compound; symmetry; system; functional; result
monoclinic Ga2SSe2; Cc, monoclinic; p-type carriers; HSE06 + spin-orbit coupling; "thermoelectric power (TEP) at 600 K with doping of 1e+18 per cubic centimetre 672 μV/K; thermoelectric power (TEP) at 600 K with doping of 1e+19 per cubic centimetre 474 μV/K; thermoelectric power (TEP) at 600 K with doping of 1e+20 per cubic centimetre 279 μV/K; thermoelectric power (TEP) at 600 K with doping of 1e+21 per cubic centimetre 113 μV/K"
Ba2Al2O5; Imma; electrons; r²SCAN + spin-orbit coupling; "thermoelectric power (TEP) at 600 K with doping of 1e+18 per cubic centimetre -492 μV/K; thermoelectric power (TEP) at 600 K with doping of 1e+19 per cubic centimetre -297 μV/K; thermoelectric power (TEP) at 600 K with doping of 1e+20 per cubic centimetre -124 μV/K"
tetragonal ordered Cd0.5Zn0.5S; I-42d, tetragonal; conduction electrons; HSE06 + spin-orbit coupling; "thermoelectric power (TEP) at 600 K with doping of 1e+18 per cubic centimetre -370 μV/K; thermoelectric power (TEP) at 600 K with doping of 1e+19 per cubic centimetre -184 μV/K; thermoelectric power (TEP) at 600 K with doping of 1e+20 per cubic centimetre -58 μV/K"
monoclinic InSe; C2/m; electrons; r²SCAN + spin-orbit coupling; "thermoelectric power (TEP) at 600 K with doping of 1e+18 per cubic centimetre -541 μV/K; thermoelectric power (TEP) at 600 K with doping of 1e+19 per cubic centimetre -346 μV/K; thermoelectric power (TEP) at 600 K with doping of 1e+20 per cubic centimetre -179 μV/K; thermoelectric power (TEP) at 600 K with doping of 1e+21 per cubic centimetre -90 μV/K"